Calculated properties

NiRhGe2 (Pmc21) by r²SCAN → magnetic moment 0.00 μB/formula unit
CoCrO(PO4) (C2/c) by PBE+U → net moment 0.00 μB/formula unit
Nd5CoTe2 (Pbam) by r²SCAN (remark: 4f moments left out) → magnetic moment 0.00 μB/formula unit
yttrium francisite (YCu3O2(SeO3)2Cl) by r2SCAN+U (remark: the magnetic order is undecided) → net magnetic moment 3.0 μB per formula unit
PbFCl-type NdOCl by r²SCAN (remark: 4f moments left out) → net moment 0.00 μB/formula unit
Na2ZnCoF6 (C2/m) by r2SCAN+U (remark: the magnetic order is undecided) → total magnetic moment per formula unit 3.0 μB
WMoB2 (I41md) by r²SCAN → net magnetic moment per f.u. 0.00 μ_B
Te4O11F2 (C2) by r²SCAN → net magnetic moment 0.00 μB/formula unit
Cs6NbF12 (R-3) by r²SCAN → net moment per formula unit 1.00 μB
SnGe2O5 (Pbam) by r²SCAN → magnetic moment 0.00 μB per formula unit
YNiO3 (Pnma) by r²SCAN → net magnetic moment 1.0 μB/formula unit
LaBiFe2O6 (R32) by r²SCAN (remark: another spin order may be lower) → magnetic moment 9.97 μB/formula unit